Simulation summary

Calculations on Bi4TeS2 [R3m] with DFT (r2SCAN) yield a unit cell volume (hexagonal axes) of 663.2 Å³, a number of formula units Z of 3 and a volume per atom of 31.58 Å³.